Computed values

* osmium diboride/germanium(001) Schottky contact: DFT (r2SCAN) interface energy 1.73 J/m²